BaTbMn2O5 (P4/nmm); r2SCAN+U; mean Bader effective charge Q_B of Ba 1.56 e; mean Bader effective charge Q_B of Tb 2.20 e; mean Bader effective charge Q_B of Mn 1.58 e; mean Bader effective charge Q_B of O -1.38 e
FrCdP (P4/nmm); r2SCAN+rVV10; formation energy per atom -0.45 eV/atom
orthorhombic LaMg2VN4 (Pmn2_1, No. 31); r²SCAN; Fröhlich polaron coupling constant for holes 2.30; E_bind of the hole polaron 161 meV; h⁺ polaron eff. mass 3.4 mₑ; mean longitudinal optical phonon energy 68 meV
monoclinic SnBr2 (C2/m, No. 12); r2SCAN+rVV10; mean atomic volume 31.2 Å³ per atom